DFT results

With PBEsol+DMFT, we obtain for orthorhombic Ti6MoCo5 [Immm] a Sommerfeld coefficient γ of 47.29 mJ/(mol K²).